Computed values

PET-OMat-S (machine-learned potential) gives Rh₉TaPu₂ in No. 164 a unit cell volume (Z = 1) of 188.6 Å³. r²SCAN+U predicts that USrNa₂F₈ in No. 119 has a unit cell volume (Z = 2) of 347.5 Å³. PET-OMAD-S+D3(BJ) (machine-learned potential) gives AlScY₂N₄ in No. 8 a unit cell volume of 191.3 Å³ and a number of formula units Z of 2. r2SCAN meta-GGA predicts that AuCa₂P in No. 11 has a unit cell volume of 189.0 Å³, a number of formula units Z of 2 and a volume per atom of 23.63 Å³. mBEEF gives Zn₄AgIrSi₂ in No. 187 a unit cell volume (8 atoms) of 121.5 Å³. DFT (PBE) gives Pt₂PdMgN₃F₃ in No. 6 a unit cell volume (10 atoms) of 137.5 Å³ and a volume per atom of 13.75 Å³. r²SCAN+rVV10 predicts that GeGa₄Te₇ in No. 164 has a unit cell volume (Z = 1) of 326.0 Å³. r²SCAN+rVV10 gives RbAg2 in P6/mmm a unit cell volume of 93.60 Å³ and a number of formula units Z of 1. DFT (PBEsol) gives Pb₃SnCaS₅ in No. 44 a unit cell volume of 496.0 Å³ and a number of formula units Z of 2. r2SCAN meta-GGA gives Zr₂GeAs₃ in No. 26 a unit cell volume (12 atoms) of 228.5 Å³. SCAN gives NaSbN₂ in No. 166 a unit cell volume (hexagonal axes, 12 atoms) of 149.3 Å³. r2SCAN meta-GGA predicts that CaBa₂SbO₅F in No. 107 has a unit cell volume of 307.4 Å³ and a number of formula units Z of 2. r2SCAN meta-GGA predicts that AlV₈Nb₃ in No. 156 has a unit cell volume (12 atoms) of 178.1 Å³. DFT (PBEsol) predicts that Sn₂TiC₃ in No. 186 has a unit cell volume of 178.4 Å³ and a number of atoms in the cell of 12. r2SCAN meta-GGA predicts that RuMn₄Ta in No. 216 has a unit cell volume of 320.9 Å³ and a number of formula units Z of 4. r2SCAN meta-GGA gives AlRu₃Sc₄ in No. 166 a unit cell volume (hexagonal axes, 24 atoms) of 406.1 Å³. r²SCAN+rVV10 predicts that MgCaAsI in No. 166 has a unit cell volume (hexagonal axes, 24 atoms) of 701.8 Å³. r2SCAN meta-GGA predicts that Pt2AuIn in P4/mmm has a unit cell volume (Z = 1) of 67.00 Å³. DFT (PBEsol) gives Sr₂CN₂Cl₂ in No. 12 a unit cell volume of 287.9 Å³ and a number of formula units Z of 2. r²SCAN+rVV10 predicts that ErTeI in No. 59 has a unit cell volume (Z = 2) of 222.0 Å³ and a volume per atom of 37.00 Å³. MACE-MPA-0+D3(BJ) (machine-learned potential) gives Bi₄CaSr₃K₂Rb₂ in No. 42 a unit cell volume of 2011 Å³ and a number of formula units Z of 4. vdW-DF-cx predicts that TaO2I in Cmcm has a unit cell volume of 303.7 Å³ and a number of atoms in the cell of 16. SevenNet-l3i5 (machine-learned potential) gives Cu₂RhSc₃Ge₃ in No. 38 a unit cell volume (18 atoms) of 298.3 Å³. rev-vdW-DF2 gives Ga₂AsSeBr in No. 36 a unit cell volume (20 atoms) of 526.4 Å³ and a volume per atom of 26.32 Å³. r2SCAN meta-GGA gives Ni12Ga4N3 in Im-3m a unit cell volume of 403.9 Å³ and a number of atoms in the cell of 38. DFT (PBEsol) predicts that In₂AuNi in No. 164 has a unit cell volume (Z = 1) of 77.23 Å³ and a volume per atom of 19.31 Å³. r²SCAN+rVV10 predicts that CsGeSb in P3m1 has a unit cell volume (Z = 1) of 106.1 Å³. DFT (PBE) gives Ir₂LaAs₂ in No. 129 a unit cell volume (Z = 2) of 189.8 Å³ and a volume per atom of 18.98 Å³. r2SCAN meta-GGA gives Ru₂ReB₃ in No. 109 a unit cell volume of 246.0 Å³ and a number of atoms in the cell of 24. PET-OMAD-S (machine-learned potential) gives Ti3Au3Zn3Al2Ga in P-1 a unit cell volume of 184.1 Å³, a number of formula units Z of 1 and a volume per atom of 15.34 Å³. PBE+D3(BJ) predicts that ordered InSe₀.₂₅S₀.₇₅ in No. 156 has a unit cell volume of 215.0 Å³, a number of atoms in the cell of 8 and a volume per atom of 26.88 Å³. PET-OMAD-S+D3(BJ) (machine-learned potential) predicts that Li4NI in P4/nmm has a unit cell volume of 220.5 Å³, a number of formula units Z of 2 and a volume per atom of 18.38 Å³.